{"formula": "CaO2", "sg": "C2/c", "xc": "DFT (r2SCAN)", "volume of the unit cell [Å³]": 151.8, "number of atoms in the cell": 12}
{"formula": "cubic PdCu3Zn4", "sg": "Im-3m, No. 229", "xc": "DFT (r2SCAN)", "cell volume [Å³]": 206.7, "number of formula units Z": 2}
{"formula": "orthorhombic Sc4Co3Ir", "sg": "Pmmm, No. 47", "xc": "DFT (r2SCAN)", "volume of the conventional unit cell [Å³]": 126.6, "number of formula units Z": 1}
{"formula": "orthorhombic In2Al2P3As", "sg": "Cmm2, No. 35", "xc": "GFN1-xTB (tight binding)", "volume of the conventional unit cell (16 atoms) [Å³]": 379.1}
{"formula": "rhombohedral BiY2FeO6", "sg": "R3, No. 146", "xc": "r2SCAN+rVV10", "remark": "not the ground state", "volume of the conventional unit cell (hexagonal axes) [Å³]": 413.5, "number of atoms in the cell": 30, "volume per atom [Å³]": 13.78}
{"formula": "ZrAu5Ag2", "sg": "I4/mmm", "xc": "LAK", "unit cell volume [Å³]": 313.9, "number of atoms in the cell": 16}
{"formula": "orthorhombic Sb2O3", "sg": "Pna21, No. 33", "xc": "DFT-PBE", "cell volume V [Å³]": 489.0, "number of formula units Z": 4}
{"formula": "cubic Sc2GaAl", "sg": "Fm-3m, No. 225", "xc": "DFT (r2SCAN)", "unit cell volume [Å³]": 302.7, "number of atoms in the cell": 16}
{"formula": "hexagonal WMo3Se8", "sg": "P-6m2, No. 187", "xc": "MACE-MPA-0+D3(BJ) (machine-learned potential)", "cell volume V [Å³]": 245.1, "number of formula units Z": 1, "volume per atom [Å³]": 20.42}
{"formula": "Fe2Si8As3P5", "sg": "P1", "xc": "hybrid DFT (HSE06)", "volume of the conventional unit cell [Å³]": 296.7, "number of atoms in the cell": 18}
{"formula": "trigonal HfZrSiO6", "sg": "P3m1, No. 156", "xc": "DFT-PBE", "volume of the conventional unit cell (9 atoms) [Å³]": 91.26}
{"formula": "gamma-Ca2SiO4", "xc": "MACE-MPA-0 (machine-learned potential)", "volume of the conventional unit cell (Z = 4) [Å³]": 396.5}